tetragonal La4Cu4O4SeS3 (space group P4mm, tetragonal)
functional: DFT-r2SCAN
density: 6.32 g/cm³
energy above competing phases: 1 meV/atom
cohesive energy: 5.63 eV/atom

Zn2SiO4 (space group I-42m), at 12 GPa
functional: DFT-PBEsol
calculated smallest direct gap: 3.428 eV
measured: Zn2SiO4 (willemite, R-3) at ambient pressure: band gap 5.4 eV

orthorhombic YCu4Al (space group Cmmm, orthorhombic)
functional: DFT-r2SCAN
volume: 15 Å³ per atom

MgBr2(0001) on TiS2(0001)
functional: r2SCAN+rVV10 with HSE06 band edges
valence offset (film less substrate): -1.76 eV
conduction offset (film less substrate): 3.09 eV

rhombohedral KUF6(11-20) surface (space group R-3, rhombohedral), 7.7 Å film
functional: HISS
surface electron affinity: 4.2 eV

tetragonal Ba2ScO3F (space group I4mm, tetragonal), K atom occupying a Ba lattice site, site 2a at 0 0 0
functional: r2SCAN with HSE06 band edges
remark: further charges may be stable
unpaired electrons (charge 0): 1
unpaired electrons (charge -1): 0.00

Ca3PCl3 perovskite
functional: AFQMC on cohesion (with the RPA's size correction)
cohesive energy by AFQMC: 4.17 eV per atom
share of the cohesive energy that comes from correlation: 26 %

La2MgSnO6 (space group P21/c), (11-3) surface
functional: DFT-r2SCAN
surface energy: 1.3 J/m²

hexagonal SrCaPd4Ge2 (space group P-6m2, hexagonal)
functional: DFT-r2SCAN
interband ε2 (0.5 eV): 30
interband ε2 (0.75 eV): 12
interband ε2 (1 eV): 6.6
interband ε2 (1.25 eV): 8.1
interband ε2 (1.5 eV): 9.4
interband ε2 (2 eV): 4.9

Ba2PtO4 (space group I4/mmm)
functional: DFT-HSE06
calculated band gap: 0.0 eV

Ni5Pt2Si3 (space group Cmc21)
functional: DFT-r2SCAN
resistivity times mean free path along worst axis: 23.7 ×10⁻¹⁶ Ω m²

YGaB2O6 (space group R-3)
functional: SevenNet-0 (machine-learned potential)
bulk modulus: 148 GPa

Ti4CrGa3 (space group I4/mcm), u: 5.8, double counting: fixed, bands: pbesol, kelvin: 600
functional: PBEsol+DMFT at 600 K with U = 5.8 eV and a fixed double counting
magnetic ions' share of the states at the poorer edge of the gap by DMFT, taken as 0 if there is no gap or a wide band sets it: 0.00 %

rhombohedral Pb2Y2ZnW2O12 (space group R-3, rhombohedral), +1% biaxial strain in the (0001) plane
functional: TASK
hole mass (harmonic mean over directions): 1.003 m_e

cubic Y2RuRh (space group Fm-3m, cubic)
functional: DFT-r2SCAN
electrons per atom (filled shells, Y 4d): 2.0
band centre from the Fermi level (filled shells, Y 4d): -2.07 eV
electrons per atom (filled shells, Ru 4d): 7.6
band centre from the Fermi level (filled shells, Ru 4d): -1.49 eV
electrons per atom (filled shells, Rh 4d): 8.4
band centre from the Fermi level (filled shells, Rh 4d): -2.29 eV

tetragonal La4Bi2O (space group I4/mmm, tetragonal)
functional: r2SCAN, for the best-conducting or the mean polarisation
remark: above a zero of ε1 at 1.50 eV that is too damped to count
energy of the lowest plasmon for the best-conducting or the mean polarisation: 8.81 eV

monoclinic Rb2YBiSe4 (space group P2/m, monoclinic), at 600 K
functional: r2SCAN+rVV10
lattice thermal conductivity (a): 1.1 W/(m K)
lattice thermal conductivity (b): 1.2 W/(m K)
lattice thermal conductivity (c): 0.80 W/(m K)

orthorhombic DyMn2O5(100) surface (space group Pbam, orthorhombic), 2 O termination above Dy, from the bulk band edges
functional: DFT-HSE06
remark: 4f levels left out
surface electron affinity: 3.3 eV

olivine-type cobalt(III) phosphate, at 600 K
functional: r2SCAN+U
frequency below which heat is carried (50%): 72 cm-1
frequency below which heat is carried (90%): 200 cm-1

Ca5Zn3 (space group I4/mcm), (101) surface, ending in Ca over Ca and Zn and, on the other side, ending in Ca over Zn
functional: DFT-r2SCAN
mean surface energy: 0.70 J/m²
mean tensile surface stress averaged over directions: 0.6 N/m

orthorhombic K2CuNbS4(010) surface (space group Fddd, orthorhombic), 2 S termination above K2CuNb, from the bulk band edges
functional: DFT-HSE06
surface ionization energy: 6.0 eV

K2Cd(SeO4)2·2H2O (space group P-1)
functional: DFT-r2SCAN
bulk over shear modulus: 2.38
longitudinal sound speed: 3.97 km/s
transverse sound speed: 2.06 km/s
mean sound speed: 2.30 km/s
Debye temperature: 291 K
minimum lattice thermal conductivity: 0.81 W/(m K)

HgCdAsBr (space group Pmma)
functional: r2SCAN+rVV10
energy above hull: 27 meV/atom
cohesive energy: 2.07 eV/atom
density: 6.38 g/cm³
formation energy with spin-orbit coupling: -0.422 eV/atom

Pb2SeBr2 (space group R-3m)
functional: HISS
calculated band gap: 2.2 eV